With r2SCAN, we obtain for K2ZrI4Br2 (space group I4/m, #87) a harmonic mean of the directional hole effective masses of 0.782 m_e. With PBEsol, we obtain for CsRbPbBrI3 (space group Imm2, #44) a harmonic mean of the directional hole effective masses of 0.263 m_e and a Γ-point frequency of the computational cell's topmost phonon branch of 111.7 cm⁻¹. Calculations on Cs2PdF3Cl (space group Amm2, #38) with mBEEF (remark: doubtful) yield a harmonic mean of the directional hole effective masses of 3.642 m_e. Calculations on Pb2Ti4O9F2 (space group C2/m) (+2% biaxial strain in the (010) plane) with GLLB-SC yield a harmonic mean of the directional hole effective masses of 2.986 m_e. With PBEsol+D3, we obtain for Cd2BiSbO6 (space group R-3) a harmonic mean of the directional hole effective masses of 1.686 m_e. Calculations on SiF4 (space group C2/c, #15) (+1% biaxial strain in the (001) plane) with HSE06+D3 (remark: doubtful) yield a harmonic mean of the directional hole effective masses of 7.773 m_e. With r2SCAN, we obtain for Ca2CdSO6 (space group R-3, #148) a harmonic mean of the directional hole effective masses of 2.499 m_e. Calculations on Fr2MoOCl5 (space group I4mm) with r²SCAN+D3(BJ)-ATM yield a harmonic mean of the directional hole effective masses of 3.696 m_e and a largest local spin magnetic moment μ_spin of 0.466 Bohr magnetons.